Q: What does HSE06 give for Y2SrSi2S8 (space group Cc, No. 9)?
A: The theoretical band gap is 3.84 eV.

Task: estimate the PBEsol+SOC result for CuNi2Y2 (space group Immm, No. 71).
Answer: theoretical band gap 0.00 eV